Calculated properties

Formula; Symmetry; Method; Cell volume V [Å³]; Number of atoms in the cell
hcp Cu; P63/mmc; GFN1-xTB (tight binding); 27.98; 2